DFT results

monoclinic Li4FeZrO6 (C2) by hybrid DFT (HSE06) => calculated min. direct gap 1.89 eV
Y2Pt8As (Amm2) by DFT (r2SCAN) => calculated band-gap energy 0.00 eV
hexagonal SrAgSi (P63/mmc) by DFT (r2SCAN) => lowest optical-branch frequency at the BZ center (negative for an imaginary mode) 67.28 cm⁻¹, phonon contribution to the basal-plane electrical resistivity at 300 K 20.68 micro-ohm cm, phonon resistivity ρph parallel to c at T = 300 K 384.6 micro-ohm cm, EPC constant λ 0.500, electron mean free path at 300 K 5.755 nm
hexagonal V4InC2S (P-6m2) by DFT (r2SCAN) => absorptive part ε2 of the interband dielectric function averaged from 800 to 2500 nm 39
wurtzstannite copper zinc silicon selenide by SOGGA11-X => strong optical absorption onset E_onset at 10 μm⁻¹ 4.567 eV, R at 589 nm 17.50 %, real part of the complex refractive index at 589 nm 2.438, k (589 nm) 0.000, real part of the complex refractive index at 193 nm 3.051, k (193 nm) 1.526
Mn2TeS6 (C2/m) by r2SCAN+rVV10 => electric field gradient (EFG) Vzz at manganese nuclei -1.32 ×10²¹ V/m², EFG asymmetry parameter η at the Mn site 0.62, absolute value of eQV_zz/h at the manganese nucleus 10.5 MHz, highest-frequency Mn NQR line 2.96 MHz, electric field gradient (EFG) Vzz at tellurium nuclei 5.05 ×10²¹ V/m², EFG asymmetry parameter η at the Te site 0.77
hexagonal strontium monoaluminate (P63), Cr_Al center, multiplicity 6, Wyckoff letter c, fractional position 0.02, 0.34, 0.31 by r2SCAN with HSE06 band edges => spectral width of the emission at T = 300 K (h⁺ capture, initial q = 0) 0.85 eV
tetragonal Ag2Cu2O3 (I41/amd) by DFT (r2SCAN) => electron eff. mass (ab plane) 2.0 mₑ, electron effective mass along [001] 3.1 mₑ
rhombohedral Na4Pu3AsS8 (R-3m) by DFT (r2SCAN) => modulus of the Pu atomic spin moment with SO coupling 4.54 Bohr magnetons, net μ_spin (SOC) 14.55 μB per formula unit
orthorhombic Si2H6S (Pbcn) by r2SCAN+rVV10 shifted to the HSE06 gap => index of refraction for a-polarized light (589 nm) 1.78, RI at 589 nm (along b) 1.83, refractive index n in the crystallographic c direction at λ = 589 nm 1.79
triclinic K3Ge(OH)S3·H2O (P-1) by DFT (r2SCAN) => Fröhlich coupling constant α for electrons 3.62, polaron binding energy for electrons 89 meV, electron polaron mass 1.0 mₑ, hole Fröhlich parameter αh 13.8, average energy of the polar longitudinal-optic modes 23 meV
orthorhombic RhCuGa6 (Cmmm) by DFT (r2SCAN) => product of resistivity and electron mean free path along the least favourable axis 16.6 ×10⁻¹⁶ Ω m²
monoclinic Tl6I5Br (C2/m) by hybrid DFT (HSE06) => calculated min. direct gap 2.59 eV, calculated Eg^SOC 2.24 eV, calculated spin-orbit-corrected direct band-gap energy 2.24 eV
orthorhombic Ga2GeO5 (Pnnm), holes by r2SCAN + SOC (remark: The holes are so heavy that they may hop rather than move in bands, which the calculation assumes) => max. power factor/τ (T = 300 K) 8.7 ×10¹⁰ W/(m K² s), max. power factor/τ (T = 600 K) 12 ×10¹⁰ W/(m K² s), max. power factor/τ (T = 900 K) 14 ×10¹⁰ W/(m K² s)
orthorhombic Nb12Sn3Sb (Pmmm) by DFT (r2SCAN) (remark: metallic, and in good metals electrons carry most of the heat) => bulk/shear modulus ratio 3.80, compressional wave velocity 5.13 km s⁻¹, S-wave velocity VS 2.27 km s⁻¹, average speed of sound 2.56 km s⁻¹, Debye temp. 287 K, minimum phonon thermal conductivity 0.77 W/mK
monoclinic RbPuBr6 (C2/m) by r2SCAN+rVV10 => CBM effective mass 4.60 mₑ
cubic YRuGa3 (Pm-3m) by DFT (r2SCAN) => Y 4d projected DOS at the Fermi level (states/eV per Y atom) 0.34, Ru 4d projected DOS at the Fermi level (states/eV per Ru atom) 0.64, Ga 4s projected DOS at the Fermi level (states/eV per Ga atom) 0.038, Ga 4p projected DOS at the Fermi level (states/eV per Ga atom) 0.18
orthorhombic LaZn2Ga4 (Cmmm) by DFT (r2SCAN) => 11 component of the elastic stiffness tensor in Voigt notation 102 GPa, 12 component of the elastic stiffness tensor in Voigt notation 57.9 GPa, 13 component of the elastic stiffness tensor in Voigt notation 53.5 GPa, 22 component of the elastic stiffness tensor in Voigt notation 126 GPa, 23 component of the elastic stiffness tensor in Voigt notation 60.5 GPa, 33 component of the elastic stiffness tensor in Voigt notation 94.3 GPa
tetragonal YbRu2P2 (I4/mmm), Mössbauer hyperfine parameters of 99Ru by DFT (r2SCAN) => δ(Ru) relative to metallic Ru -0.43 mm/s, eQV_zz(Ru) 0.11 mm/s, electric field gradient (EFG) Vzz at ruthenium nuclei 1.36 ×10²¹ V/m², EFG asymmetry parameter η at the Ru site 0.00
trigonal HfZr2C3 (P-3m1) by PBEsol + SOC => unscreened plasma frequency 3.2 eV, ⟨v_F²⟩^(1/2) 0.63 ×10⁶ m/s, logarithmic average phonon frequency ω_log 42 meV, Allen–Dynes root-mean-square phonon frequency ω2 52 meV, electron-phonon coupling constant λ times mean square phonon energy 430 meV², phonon energy ħω where cumulative λ(ω) reaches λ/2 58 meV
cubic TaFe4Sn (F-43m) by DFT (r2SCAN) => bulk elastic modulus 172 GPa
monoclinic Ba3Cu2Sn4 (C2/m) by DFT (r2SCAN) => Ba 5d projected DOS at the Fermi level (states/eV per Ba atom) 0.64, Cu 3d projected DOS at the Fermi level (states/eV per Cu atom) 0.17, Sn 5s projected DOS at the Fermi level (states/eV per Sn atom) 0.020, Sn 5p projected DOS at the Fermi level (states/eV per Sn atom) 0.69
monoclinic Hg3SeTe2 (C2) by DFT (PBEsol) => lattice parameter along the a axis 7.608 angstrom, b lattice parameter 4.491 angstrom, lattice parameter c 9.981 angstrom, theoretical density 9.114 g/cm3, mean nearest-neighbour distance 2.651 angstrom, β (conventional cell) 90.50 degrees
monoclinic AgIn4Ga5 (C2) by DFT (r2SCAN) => formation energy from the elements 0.05 eV per atom
hexagonal PbTaS2 (P63/mmc) by DFT (r2SCAN) => optical reflectivity R at 450 nm 38 %, optical reflectivity R at 550 nm 37 %, optical reflectivity R at 633 nm 35 %, optical reflectivity R at 650 nm 35 %
(0001)-oriented hexagonal CeNiAs surface (P-6m2), terminated by half a layer of Ce over NiAs by DFT (r2SCAN) => out-of-plane displacement of outer cerium atoms (positive away from the slab centre) -0.36 angstrom
tetragonal AgCu2TaSe4 (P-42m) by r2SCAN+rVV10 shifted to the HSE06 gap => long-wavelength refractive index 2.57, electronic dielectric constant 6.61, real part of the complex refractive index at 589 nm 2.79, long-wavelength Δn 0.093, refractive-index anisotropy at 589 nm 0.137, direct absorption onset at α = 1 μm⁻¹ 3.04 eV
SrCaSnN (Cmcm) by DFT (r2SCAN) => absolute value of eQV_zz/h at the calcium nucleus 4.76 MHz, highest-frequency Ca NQR line 1.01 MHz, electric field gradient (EFG) Vzz at tin nuclei -8.03 ×10²¹ V/m², EFG asymmetry parameter η at the Sn site 0.79, electric field gradient (EFG) Vzz at nitrogen nuclei -0.94 ×10²¹ V/m², EFG asymmetry parameter η at the N site 0.27
tetragonal Ta2Se (P4/nmm), two-dimensional crystal, 2 ML by r2SCAN+D3(BJ) => cleavage energy Ecl 0.76 J m-2
rhombohedral cadmium monosulfide (CdS) (R3m), -1.5% uniaxial deformation along [1-100] by TASK => calculated band-gap energy 2.64 eV; vs experiment: unstrained CdS (P63mc): band gap = 2.45 eV (298 K)
orthorhombic Ti2VO4 (Fdd2) by r2SCAN+U with independent particles and r2SCAN+U's gap, where absorption reaches 1 per μm (remark: by direct transitions alone, 0.16 eV above the indirect gap) => photon energy at which the absorption coefficient reaches 1 μm⁻¹ 0.79 eV
trigonal CaHfIrO6 (P-31c) by hybrid DFT (HSE06) => electronic dielectric constant 5.13, optical index n 2.27, birefringence 0.462, optical reflectivity at photon energies below Eg 0.150, electronic part of the polarisability (αel) 16.6 Å³ per formula unit